## Na4AgI5 [R-3m], (11-20) surface, 8.9 Å film
r2SCAN-L results
surface ionization potential (IP): 5.4 eV

## Zn2BeO3 [Imm2], (100) surface, ending in Zn2BeO3 over Zn2BeO3, from the bulk band edges
r²SCAN results
surface ionization potential (IP): 6.1 eV

## VSnAgO5 [C2/c, No. 15], (100) face, O-terminated, with O and AgSnVO beneath, from the bulk band edges
HSE06 results
surface ionization potential (IP): 7.4 eV

## trigonal GST225, (0001) face
r2SCAN+rVV10 results
surface ionization potential (IP): 5.2 eV